Calculated properties

Formula; Space group; System; Method; r2SCAN work of adhesion to Pt(111) [J/m^2]; Wad/W_coh with Pt(111) (r2SCAN); γ_int with Pt(111) (r2SCAN) [J/m^2]
TlSrInO4; No. 11; partner: Pt(111); DFT (r2SCAN); 1.88; 0.55; 0.88